Calculated properties

## monoclinic Cu<sub>2</sub>O<sub>19</sub>Rb<sub>2</sub>Si<sub>8</sub> (No. 11)
r²SCAN+U results
energy above the convex hull: 0.0 meV per atom
mass density: 2.90 g/cm3

## a-Ta<sub>0.31</sub>Te<sub>0.69</sub>O<sub>2.16</sub>
r²SCAN+rVV10 results
remark: a learned potential made the glass; this method failed its lab check; its conductivities tend to be low
κ<sub>AF</sub> at 600 K: 0.647 W/(m K)

## orthorhombic GePtZr (No. 62), (001) slab, top layer Pt, then Ge
r²SCAN results
isotropic part of the surface stress tensor (positive for tension): 2.4 N/m

## orthorhombic Ba<sub>3</sub>Ga<sub>2</sub>Si<sub>2</sub> (No. 71)
r²SCAN results
ρ × λ (worst axis): 324 ×10⁻¹⁶ Ω m²

## rhombohedral AgCa<sub>2</sub>I<sub>6</sub>Li (No. 146)
PBEsol+D3(BJ) results
V/N: 32.7 A^3/atom

## orthorhombic C<sub>2</sub>CoLu (No. 38), +0.75% shear strain between [001] and [010]
HSE results
min. optical phonon freq. at Γ (imag. as negative): 163.6 1/cm

## monoclinic BiLa<sub>3</sub>NSe (No. 11)
r²SCAN+rVV10 results
Re(ε) at 633 nm: 8.4
imaginary part of the dielectric constant at a wavelength of 633 nm: 6.2

## L12 Ag<sub>3</sub>In, +3.38% shear strain between [001] and [110]
GGA-PBEsol results
min. optical phonon freq. at Γ (imag. as negative): 95.44 1/cm

## cubic Ir<sub>3</sub>LiPu<sub>4</sub> (No. 229)
r²SCAN results
shear modulus of elasticity: 31 GPa
E: 86 GPa

## triclinic Ag<sub>5</sub>Cl<sub>12</sub>Na (No. 2)
r²SCAN+rVV10 results
electron effective mass m* (in-plane): 26 m_e
m<sub>e</sub>* (DOS): 11 m_e
CB effective density of states at 300 K: 9.5e+20 cm^-3
splitting between the lowest CB and the next like-spin CB: 0.08 eV
effective mass of a hole (m*<sub>h</sub>): 18 m_e
hole eff. mass (in-plane): 18 m_e

## CsCe2AgS5 (I4/mcm)
r²SCAN+rVV10 results
average electron effective mass: 18.00 m_e

## 2H-Se<sub>2</sub>W, B in an interstitial position
r²SCAN+rVV10 with HSE06 band edges results
remark: further charges may be stable
number of unpaired electrons per defect of charge +1: 0.00
number of unpaired electrons per defect of charge 0: 1
number of unpaired electrons per defect of charge -1: 0.00

## monoclinic HoK<sub>3</sub>O<sub>8</sub>P<sub>2</sub> (No. 11), at 300 K
r²SCAN results
phonon frequency below which 50% of the heat is carried for a grain size of 100 nm: 56 1/cm
phonon frequency below which 90% of the heat is carried for a grain size of 100 nm: 194 1/cm

## hexagonal Ba<sub>5</sub>HP<sub>3</sub> (No. 193)
r²SCAN+rVV10 shifted to the HSE06 gap results
ordinary index n<sub>o</sub> at 589 nm (E ⊥ c): 3.73
refractive index along the c axis at 589 nm: 3.12

## orthorhombic CrTiV (No. 74)
r²SCAN results
shear modulus of elasticity: 41.1 GPa
E: 115 GPa
Poisson ratio (ν): 0.39
mass density: 5.97 g/cm3
B: 181 GPa
universal anisotropy index (5G_V/G<sub>R</sub> + K<sub>V</sub>/K<sub>R</sub> − 6): 0.56

## HfGe<sub>2</sub>(010) on SrO(100)
r²SCAN+rVV10 results
shortest interatomic distance across the interface: 2.21 Å
dipole-induced potential shift at the interface: 3.31 eV

## tetragonal CoGa<sub>5</sub>Hf (No. 123)
r²SCAN results
mass density: 8.88 g/cm3
decomposition energy (negative if stable): -20 meV per atom
cohesive energy: 3.96 eV per atom
Fermi-level density of states: 0.32 per eV per atom

## C2/m ZnV2O6(001) on Cmcm Al2TiO5(010)
r²SCAN+rVV10 with HSE06 band edges results
barrier height for holes going from ZnV<sub>2</sub>O<sub>6</sub> to Al<sub>2</sub>TiO<sub>5</sub>: 1.66 eV
barrier height for electrons going from Al<sub>2</sub>TiO<sub>5</sub> to ZnV<sub>2</sub>O<sub>6</sub>: 0.53 eV

## trigonal CdMgTe<sub>2</sub> (No. 156), n-type carriers
r²SCAN with spin–orbit coupling results
maximum power factor divided by relaxation time at 900 K with a Seebeck coefficient magnitude of at least 100 μV/K: 7.5 ×10¹⁰ W/(m K² s)

## triclinic O<sub>11</sub>Si<sub>4</sub>V<sub>2</sub> (No. 2)
r²SCAN+U results
computed direct gap E<sub>g</sub>^dir: 1.72 eV

## rhombohedral AlIrSr<sub>2</sub> (No. 160)
r²SCAN+rVV10 results
plasma frequency: 3.36 eV
Fermi velocity v<sub>F</sub> (rms): 4.82 ×10⁵ m/s
electrical resistivity times electron MFP: 21.9 ×10⁻¹⁶ Ω m²
min. plasma freq.: 2.86 eV
maximum plasma frequency: 3.59 eV
ρλ along the most favorable axis: 20.1 ×10⁻¹⁶ Ω m²

## triclinic KS<sub>5</sub>SiTa (No. 2)
r²SCAN results
elastic constant C<sub>11</sub>: 85.7 GPa
elastic constant C<sub>12</sub>: 4.9 GPa
elastic constant C<sub>13</sub>: 11.9 GPa
elastic constant C<sub>22</sub>: 24.6 GPa
elastic constant C<sub>23</sub>: 19.4 GPa
elastic constant C<sub>33</sub>: 48.0 GPa

## melt-quenched amorphous Si₀.₄₃C₀.₃₆H₀.₂₁ (mass density 2.448 g cm⁻³)
r²SCAN+rVV10 results
remark: a learned potential made the glass
harmonic heat capacity at 500 K: 1.11 J g⁻¹ K⁻¹
harmonic heat capacity at 600 K: 1.20 J g⁻¹ K⁻¹

## tetragonal Hf<sub>3</sub>NiRu<sub>2</sub> (No. 123)
r²SCAN results
min. optical phonon freq. at Γ (imag. as negative): 72.73 1/cm